When TaW2S6 (Cm, No. 8) is calculated with TPSS, the D(E) averaged from about 0.2 eV below to about 0.2 eV above EF is 0.302 states/eV per atom.
We ran DFT-r2SCAN on lithium hexafluoroniobate (LiNbF6) (C2/m, No. 12) (remark: without LO-TO splitting) and found that its ω_max(Γ) is 691 1/cm.